| Crystal | Space group | Functional | Remark | Result |
|---|---|---|---|---|
| zinc selenide | P4_2/mnm, No. 136 | Stillinger-Weber (force field) | - | volume of the unit cell (8 atoms) 201.5 Å³; volume per atom 25.18 Å³ |
| ordered Hf0.5Ti0.5S2 | P-3m1, No. 164 | PET-OMat-S+D3(BJ) (machine-learned potential) | - | volume of the unit cell (24 atoms) 478.4 Å³ |
| Sn3GeSe8 | P2/m, No. 10 | DFT-LDA | - | unit cell volume 287.2 Å³; number of formula units Z 1; volume per atom 23.93 Å³ |
| Al2O2ClF | P2_1/m, No. 11 | r2SCAN meta-GGA | - | unit cell volume 161.4 Å³; number of formula units Z 2 |
| bismuth niobate | C2/c, No. 15 | LAK | doubtful: this method may have relaxed the cell to another structure than the given one | volume of the conventional unit cell (Z = 4) 333.1 Å³ |
| Au4In7Bi | Amm2, No. 38 | DFT (PBE) | - | cell volume 610.0 Å³; number of formula units Z 2 |
| ordered Ta0.5Nb0.5Tc | Fm-3m, No. 225 | SevenNet-0 (machine-learned potential) | - | unit cell volume 260.6 Å³; number of atoms in the cell 16; volume per atom 16.29 Å³ |
| RbNa2Au3BiSb | R3m | DFT-LDA | - | conventional cell volume (hexagonal axes, Z = 3) 606.6 Å³ |
| Mg4Pd2Ga5 | P2/m, No. 10 | r2SCAN meta-GGA | - | conventional cell volume (11 atoms) 192.4 Å³ |
| In3AsSe3 | Cm | r2SCAN+rVV10 | - | unit cell volume 409.2 Å³; number of formula units Z 2 |
| Al2In2Sb3N | Cmm2 | DFT (PBE) | - | unit-cell volume (Z = 2) 424.6 Å³ |
| Fe4Pd | R-3m | EAM (force field) | - | cell volume V (hexagonal axes) 182.7 Å³; number of atoms in the cell 15 |
| AgHg2BSe4 | I-4 | HSE06 hybrid DFT | - | volume of the unit cell (Z = 2) 385.4 Å³ |
| MgYAuGa | F-43m | PET-OMat-S (machine-learned potential) | - | unit cell volume (16 atoms) 330.5 Å³ |
| eta-AuSn4 | Ccce, No. 68 | revPBE | - | unit cell volume 538.8 Å³; number of formula units Z 4 |
| TaCo2 | Fd-3m, No. 227 | DFT (PBEsol) | - | unit cell volume 293.2 Å³; number of atoms in the cell 24 |
| ScTi2FeO6 | R3 | MACE-MPA-0 (machine-learned potential) | - | unit cell volume (hexagonal axes) 333.0 Å³; number of atoms in the cell 30; volume per atom 11.10 Å³ |
| FeGeSi | Ima2, No. 46 | DFT (PBEsol) | - | volume of the conventional unit cell 155.6 Å³; number of atoms in the cell 12 |
| Ta2PtNiSi2 | P2_1/m, No. 11 | MACE-MPA-0 (machine-learned potential) | - | cell volume 171.0 Å³; number of formula units Z 2; volume per atom 14.25 Å³ |
| W6Mo | I4/mmm, No. 139 | PET-MAD-S 1.6 (machine-learned potential) | - | conventional cell volume (14 atoms) 222.9 Å³; volume per atom 15.92 Å³ |
| Ti4ZnN2 | Cmcm, No. 63 | r2SCAN meta-GGA | - | unit cell volume (28 atoms) 343.3 Å³; volume per atom 12.26 Å³ |
| RbPt2F11 | Ibam, No. 72 | r2SCAN meta-GGA | - | conventional cell volume 1003 Å³; number of atoms in the cell 56; volume per atom 17.91 Å³ |
| Cs4ScPu3S8 | R-3m, No. 166 | r2SCAN+rVV10 | - | unit cell volume (hexagonal axes) 1389 Å³; number of formula units Z 3 |
| Li2Pd | I4/mmm, No. 139 | r2SCAN meta-GGA | - | unit-cell volume 84.24 Å³; number of atoms in the cell 6; volume per atom 14.04 Å³ |
| Mg3SeTe2 | P-3m1, No. 164 | DFT-LDA | - | cell volume (Z = 1) 142.5 Å³ |
| Sc2O2Se | P-3m1, No. 164 | r2SCAN meta-GGA | - | unit cell volume (Z = 1) 72.09 Å³; volume per atom 14.42 Å³ |
| WMoAl10 | P312, No. 149 | PET-OMAD-S (machine-learned potential) | - | unit cell volume 181.5 Å³; number of formula units Z 1; volume per atom 15.13 Å³ |
| Mg2CdZn3Te6 | P3m1, No. 156 | DFT-LDA | - | cell volume V (Z = 1) 361.8 Å³ |
| FeCuP | P4/nmm, No. 129 | r2SCAN meta-GGA | - | cell volume (Z = 2) 71.29 Å³ |
| SrCuBi | P-6m2, No. 187 | r2SCAN meta-GGA | - | unit cell volume 84.24 Å³; number of formula units Z 1 |
| Ru4NiAl5 | C2/m, No. 12 | N12 | - | cell volume V (Z = 2) 256.7 Å³; volume per atom 12.83 Å³ |
| lanthanum lutetium oxide | P3m1, No. 156 | DFT (PBE) | - | cell volume (5 atoms) 73.57 Å³; volume per atom 14.71 Å³ |